Rh6InGe4 [P-6m2] by PBE => net magnetic moment per formula unit 0.00 μB
Ag3CuPd3O8 [C2/m] by r²SCAN+U => net magnetic moment per formula unit 0.00 μB
Ca2FeO3Br [P4/nmm] by r2SCAN (remark: not the ground state) => magnetic moment per formula unit 4.72 μB
MgNi2O4 [Cmcm] by r²SCAN+U => total spin moment per formula unit 2.00 μB